Simulation summary

We ran PBEsol on Cu2MgBaP2 (No. 164) and found that its density of states within about 0.2 eV of the Fermi level is 0.108 states/eV per atom. We ran r²SCAN on PbCu4As3O12 (No. 2) and found that its shear modulus is 37.0 GPa, its Young's modulus is 96.4 GPa, its Poisson ratio is 0.30, its density is 5.85 g/cm³, its hydrostatic bulk modulus is 76.1 GPa and its universal anisotropy index is 0.84. When a neutral Ru vacancy (11-fold site) in ScRu6P4 (P-6m2) (33-atom cell) is calculated with HSE06, the density of states within about 0.4 eV of the Fermi level is 0.345 states/eV per atom. We ran PET-OMAD-S+D3(BJ) (machine-learned potential) on Zn3Mg3Se4Te2 (No. 156) (at the lattice parameters of Mg3Cd3Se4Te2) and found that its elastic constant C44 is 10.74 GPa, its Poisson's ratio (Hill average) is 0.294, its longitudinal speed of sound in a polycrystal is 3.586 km/s, its transverse speed of sound in a polycrystal is 1.938 km/s and its elastic Debye temperature is 211.5 K. When Ga3In2Bi3Sb2 (C2) is calculated with PBEsol, the volume is 32.7 Å³/atom. When Al2SrBa2Si2 (No. 71) is calculated with r²SCAN, the formation energy is -0.47 eV/atom. When MnTlBr3 (No. 62) is calculated with r2SCAN+U+rVV10, the sizes of spin moments (with spin-orbit coupling, Mn) is 4.52 μB. When PbSb2O6 (P-31m) (+0.75% uniaxial strain along [1-100]) is calculated with PBEsol, the hole mass (harmonic mean over directions) is 0.675 m_e, the energy relative to the unstrained cell is 0.357 meV/atom and the uniaxial stress, positive in tension is 1.121 GPa. When blue gold (In2Au) ([111] axis strained uniaxially by +1.6%) is calculated with PET-OMAD-S (machine-learned potential), the lowest optical phonon at the zone centre (negative if imaginary) is 113.6 cm⁻¹. When the (100) surface of TiNiGe2 (P4/nmm) (11.0 Å film) is calculated with r²SCAN, the mean distance to the nearest neighbour is 2.460 Å, the distance between the film's outermost nuclei is 9.607 Å and the shortest distance between two atoms is 2.256 Å. When La2YPt2AgIn3 (Amm2) is calculated with r²SCAN, the field gradient Vzz (Ag) is 3.08 ×10²¹ V/m² and the field gradient's asymmetry (Ag) is 0.14. When Li6BeZrF12 (I41/amd) is calculated with r²SCAN, the energy above hull is 10 meV/atom, the cohesive energy is 4.93 eV/atom and the density is 3.12 g/cm³. Experiment gives it a density of 3.06 g/cm³ (single crystal, X-ray density).